[DFT (r2SCAN)] tetragonal WMo4Cr (P4/mmm): volume-normalized absorption cross section of a small nanosphere in water (400–700 nm) = 9.1 μm²/μm³, volume-normalized absorption cross section of a small nanosphere in water (700–1350 nm) = 3.9 μm²/μm³
[DFT (r2SCAN)] tetragonal Rh2Pt3 (I4/mmm): volume-normalized absorption cross section of a small nanosphere in water (400–700 nm) = 8.8 μm²/μm³, volume-normalized absorption cross section of a small nanosphere in water (700–1350 nm) = 1.6 μm²/μm³
[DFT (r2SCAN)] hexagonal Y2Pd3Al (P63/mmc): volume-normalized absorption cross section of a small nanosphere in water (400–700 nm) = 19 μm²/μm³, volume-normalized absorption cross section of a small nanosphere in water (700–1350 nm) = 4.7 μm²/μm³
[DFT (r2SCAN)] rhombohedral Ti8C3ON4 (R-3m): volume-normalized absorption cross section of a small nanosphere in water (400–700 nm) = 24 μm²/μm³, volume-normalized absorption cross section of a small nanosphere in water (700–1350 nm) = 7.0 μm²/μm³
[DFT (r2SCAN)] YPdGe2 (Immm): volume-normalized absorption cross section of a small nanosphere in water (400–700 nm) = 15 μm²/μm³, volume-normalized absorption cross section of a small nanosphere in water (700–1350 nm) = 5.7 μm²/μm³
[DFT (r2SCAN)] Sc5RuIr4 (P4/mmm): volume-normalized absorption cross section of a small nanosphere in water (400–700 nm) = 21 μm²/μm³, volume-normalized absorption cross section of a small nanosphere in water (700–1350 nm) = 3.7 μm²/μm³
[r²SCAN+rVV10] triclinic AgI2Br4 (P1): volume-normalized absorption cross section of a small nanosphere in water (400–700 nm) = 8.5 μm²/μm³, volume-normalized absorption cross section of a small nanosphere in water (700–1350 nm) = 13 μm²/μm³
[DFT (r2SCAN)] Au3In2Sb2 (C2/m): volume-normalized absorption cross section of a small nanosphere in water (400–700 nm) = 12 μm²/μm³, volume-normalized absorption cross section of a small nanosphere in water (700–1350 nm) = 3.8 μm²/μm³
[DFT (r2SCAN)] orthorhombic Mg2PdGa3 (Pmm2): volume-normalized absorption cross section of a small nanosphere in water (400–700 nm) = 12 μm²/μm³, volume-normalized absorption cross section of a small nanosphere in water (700–1350 nm) = 2.8 μm²/μm³
[DFT (r2SCAN)] orthorhombic Mg5Pd6P (Cmmm): volume-normalized absorption cross section of a small nanosphere in water (400–700 nm) = 28 μm²/μm³, volume-normalized absorption cross section of a small nanosphere in water (700–1350 nm) = 5.2 μm²/μm³
[DFT (r2SCAN)] tetragonal Y2Pt9Sn (P4/mmm): volume-normalized absorption cross section of a small nanosphere in water (400–700 nm) = 10 μm²/μm³, volume-normalized absorption cross section of a small nanosphere in water (700–1350 nm) = 4.2 μm²/μm³
[DFT (r2SCAN)] tetragonal ScRhInAl4 (P4/mmm): volume-normalized absorption cross section of a small nanosphere in water (400–700 nm) = 14 μm²/μm³, volume-normalized absorption cross section of a small nanosphere in water (700–1350 nm) = 6.4 μm²/μm³
[DFT (r2SCAN)] tetragonal CaY2SnC (P4/mmm): volume-normalized absorption cross section of a small nanosphere in water (400–700 nm) = 12 μm²/μm³, volume-normalized absorption cross section of a small nanosphere in water (700–1350 nm) = 4.6 μm²/μm³
[DFT (r2SCAN)] cubic Mg2InGa (Fm-3m): volume-normalized absorption cross section of a small nanosphere in water (400–700 nm) = 9.3 μm²/μm³, volume-normalized absorption cross section of a small nanosphere in water (700–1350 nm) = 0.40 μm²/μm³
[DFT (r2SCAN)] tetragonal Hf8Pd3Cu (P4/mmm): volume-normalized absorption cross section of a small nanosphere in water (400–700 nm) = 13 μm²/μm³, volume-normalized absorption cross section of a small nanosphere in water (700–1350 nm) = 5.0 μm²/μm³
[DFT (r2SCAN)] tetragonal Rh2AuIn (P4/mmm): volume-normalized absorption cross section of a small nanosphere in water (400–700 nm) = 17 μm²/μm³, volume-normalized absorption cross section of a small nanosphere in water (700–1350 nm) = 4.9 μm²/μm³
[DFT (r2SCAN)] orthorhombic MgHf2ZrN4 (Imma): volume-normalized absorption cross section of a small nanosphere in water (400–700 nm) = 39 μm²/μm³, volume-normalized absorption cross section of a small nanosphere in water (700–1350 nm) = 8.4 μm²/μm³
[DFT (r2SCAN)] tetragonal La2CoAgIn (P4/mmm): volume-normalized absorption cross section of a small nanosphere in water (400–700 nm) = 21 μm²/μm³, volume-normalized absorption cross section of a small nanosphere in water (700–1350 nm) = 6.8 μm²/μm³
[DFT (r2SCAN)] tetragonal MoPt6Cu (P4/mmm): volume-normalized absorption cross section of a small nanosphere in water (400–700 nm) = 7.7 μm²/μm³, volume-normalized absorption cross section of a small nanosphere in water (700–1350 nm) = 2.1 μm²/μm³
[DFT (r2SCAN)] tetragonal Fe4Ni5 (I4/mmm): volume-normalized absorption cross section of a small nanosphere in water (400–700 nm) = 12 μm²/μm³, volume-normalized absorption cross section of a small nanosphere in water (700–1350 nm) = 5.0 μm²/μm³
[DFT (r2SCAN)] hexagonal Ba5Rh3 (P63/mcm): volume-normalized absorption cross section of a small nanosphere in water (400–700 nm) = 20 μm²/μm³, volume-normalized absorption cross section of a small nanosphere in water (700–1350 nm) = 4.6 μm²/μm³
[DFT (r2SCAN)] Nb10Ge6B (P-31m): volume-normalized absorption cross section of a small nanosphere in water (400–700 nm) = 13 μm²/μm³, volume-normalized absorption cross section of a small nanosphere in water (700–1350 nm) = 4.4 μm²/μm³
[DFT (r2SCAN)] rhombohedral PdGaO2 (R-3m): volume-normalized absorption cross section of a small nanosphere in water (400–700 nm) = 29 μm²/μm³, volume-normalized absorption cross section of a small nanosphere in water (700–1350 nm) = 13 μm²/μm³
[DFT (r2SCAN)] tetragonal Sc3NiIr2 (P4/mmm): volume-normalized absorption cross section of a small nanosphere in water (400–700 nm) = 21 μm²/μm³, volume-normalized absorption cross section of a small nanosphere in water (700–1350 nm) = 4.9 μm²/μm³
[DFT (r2SCAN)] tetragonal Pd3Cu2Ag (P4/mmm): volume-normalized absorption cross section of a small nanosphere in water (400–700 nm) = 21 μm²/μm³, volume-normalized absorption cross section of a small nanosphere in water (700–1350 nm) = 5.3 μm²/μm³
[DFT (r2SCAN)] tetragonal LaSc4Cu5 (P4/mmm): volume-normalized absorption cross section of a small nanosphere in water (400–700 nm) = 25 μm²/μm³, volume-normalized absorption cross section of a small nanosphere in water (700–1350 nm) = 7.5 μm²/μm³
[DFT (r2SCAN)] tetragonal Mg4Au5Bi (P4/mmm): volume-normalized absorption cross section of a small nanosphere in water (400–700 nm) = 12 μm²/μm³, volume-normalized absorption cross section of a small nanosphere in water (700–1350 nm) = 2.1 μm²/μm³
[DFT (r2SCAN)] Ti2CrNiRh2Al2 (P-4m2): volume-normalized absorption cross section of a small nanosphere in water (400–700 nm) = 11 μm²/μm³, volume-normalized absorption cross section of a small nanosphere in water (700–1350 nm) = 4.2 μm²/μm³
[DFT (r2SCAN)] Hf3Co2Ru (P4/mmm): volume-normalized absorption cross section of a small nanosphere in water (400–700 nm) = 10 μm²/μm³, volume-normalized absorption cross section of a small nanosphere in water (700–1350 nm) = 6.1 μm²/μm³
[DFT (r2SCAN)] hexagonal Pd6Ga2As (P-62m): volume-normalized absorption cross section of a small nanosphere in water (400–700 nm) = 17 μm²/μm³, volume-normalized absorption cross section of a small nanosphere in water (700–1350 nm) = 6.9 μm²/μm³
[r²SCAN+rVV10] tetragonal NiBi4 (P4/nbm): volume-normalized absorption cross section of a small nanosphere in water (400–700 nm) = 10 μm²/μm³, volume-normalized absorption cross section of a small nanosphere in water (700–1350 nm) = 3.0 μm²/μm³
[DFT (r2SCAN)] tetragonal LaScAu4 (P4/mmm): volume-normalized absorption cross section of a small nanosphere in water (400–700 nm) = 20 μm²/μm³, volume-normalized absorption cross section of a small nanosphere in water (700–1350 nm) = 5.8 μm²/μm³